Simulation summary

Crystal; Symmetry; Method; Result
rhombohedral GaMo₄S₈; R3m, No. 160; r2SCAN; "Bader volume averaged over Ga sites 12.6 Å^3; Bader volume averaged over Mo sites 12.8 Å^3; Bader volume averaged over S sites 21.3 Å^3"
tetragonal Ca₅Pd₄Zn; P4/mmm, No. 123; r2SCAN; "Bader volume averaged over Ca sites 13.9 Å^3; Bader volume averaged over Pd sites 30.1 Å^3; Bader volume averaged over Zn sites 30.4 Å^3"
monoclinic K₃ScSb₂Se₆; C2/m, No. 12; r2SCAN+rVV10; "Bader volume averaged over K sites 21.3 Å^3; Bader volume averaged over Sc sites 11.2 Å^3; Bader volume averaged over Sb sites 22.1 Å^3; Bader volume averaged over Se sites 35.7 Å^3"
Ta6NbMo2; C2/m; r2SCAN; "Bader volume averaged over Ta sites 17.4 Å^3; Bader volume averaged over Nb sites 16.2 Å^3; Bader volume averaged over Mo sites 18.3 Å^3"
orthorhombic BaAg₂SiS₄; I222, No. 23; r2SCAN; "Bader volume averaged over Ag sites 21.5 Å^3; Bader volume averaged over Ba sites 26.3 Å^3; Bader volume averaged over Si sites 5.7 Å^3; Bader volume averaged over S sites 27.6 Å^3"
V3WMo; C2/m; r2SCAN; "Bader volume averaged over V sites 11.2 Å^3; Bader volume averaged over W sites 19.4 Å^3; Bader volume averaged over Mo sites 17.8 Å^3"
monoclinic Ag₂Cr₂GeS₆; C2/m, No. 12; r2SCAN; "Bader volume averaged over Ag sites 26.8 Å^3; Bader volume averaged over Cr sites 9.5 Å^3; Bader volume averaged over Ge sites 10.5 Å^3; Bader volume averaged over S sites 24.1 Å^3"
tetragonal SrCoPdGe₂; I4̄m2, No. 119; r2SCAN; "Bader volume averaged over Sr sites 18.0 Å^3; Bader volume averaged over Co sites 15.2 Å^3; Bader volume averaged over Pd sites 20.4 Å^3; Bader volume averaged over Ge sites 20.6 Å^3"
orthorhombic Pd₃In; Pmmn, No. 59; r2SCAN; "Bader volume averaged over Pd sites 16.4 Å^3; Bader volume averaged over In sites 14.7 Å^3"
Hf2Mn12P7; P-6; r2SCAN; "Bader volume averaged over Hf sites 13.2 Å^3; Bader volume averaged over Mn sites 10.6 Å^3; Bader volume averaged over P sites 16.5 Å^3"
monoclinic NaIn₂WF₈; C2/m, No. 12; r2SCAN+U; "Bader volume averaged over Na sites 9.7 Å^3; Bader volume averaged over In sites 21.9 Å^3; Bader volume averaged over W sites 11.4 Å^3; Bader volume averaged over F sites 15.5 Å^3"
cubic CaLaAgZn; F4̄3m, No. 216; r2SCAN; "Bader volume averaged over Ca sites 15.2 Å^3; Bader volume averaged over La sites 25.6 Å^3; Bader volume averaged over Ag sites 32.9 Å^3; Bader volume averaged over Zn sites 30.0 Å^3"